First-principles data

Compound	Method	Remark	Result
sinoite-structured Si₂N₂O (010)–Ag (001) interface	r2SCAN+rVV10	this method failed its lab check	work of interfacial separation per unit area 1.19 J m-2; work of adhesion (capped at twice the metal surface energy) 1.19 J m-2; angle of contact 95 °
Fm-3m SrO(100) on R-3c Ga2O3(01-12)	r2SCAN+rVV10	-	interface separation energy 2.37 J m-2; shortest film–substrate distance 2.04 Å; interface dipole -3.06 eV